Simulation summary

Pt3CuAl2 (space group P4/mmm)
functional: PBEsol
formation energy per atom: -0.77 eV per atom

AlSnTaO6 (space group P-31c)
functional: r2SCAN
closest Al–O contact distance: 1.91 angstrom
closest Ta–O contact distance: 1.98 angstrom
closest Sn–O contact distance: 2.09 angstrom

HgCd2S3 (space group Cmc21)
functional: r2SCAN and r2SCAN+rVV10
remark: signs depend on the cell's orientation
electro-optic coefficient r33: 6.94 pm/V
electro-optic coefficient r23: -3.65 pm/V
electro-optic coefficient r42: -2.87 pm/V
electro-optic coefficient r51: -2.77 pm/V
electro-optic coefficient r13: -2.69 pm/V

Mo3Cr (space group Fm-3m)
functional: r2SCAN
ε″ (interband, 3 eV): 27
ε″ (interband, 5 eV): 18

Li4NiSi2O7 (space group P1)
functional: r2SCAN+U shifted to the HSE06 gap
long-wavelength refractive index: 1.65
ε_inf: 2.72
refractive index at a wavelength of 589 nm: 1.67
optical birefringence (λ → ∞): 0.021
optical anisotropy Δn (589 nm): 0.023
Abbe value: 54

C12H12ClNO5 (space group P21)
functional: r2SCAN+rVV10
energy above the ground-state hull: 249 meV per atom
cohesive energy: 4.91 eV per atom
calculated density: 1.59 g/cm^3

CaMgIn4 (space group Immm)
functional: r2SCAN
plasma energy: 4.79 eV
√⟨v_F²⟩: 8.16 ×10⁵ m/s
product of resistivity and mean free path: 18.8 ×10⁻¹⁶ Ω m²
minimum plasma frequency: 4.32 eV
plasma frequency along the direction where it is highest: 5.25 eV
product of resistivity and electron mean free path along the most favourable axis: 16.1 ×10⁻¹⁶ Ω m²

PbCd4Se5 (space group I4/mmm)
functional: PET-MAD-S 1.6 (machine-learned potential)
elastic tensor component C44: 25.34 GPa
Poisson's ratio (Voigt–Reuss–Hill average): 0.284
longitudinal acoustic velocity (polycrystalline average): 3.684 km/s
polycrystalline transverse sound velocity: 2.024 km/s
Debye temperature (elastic): 231.8 K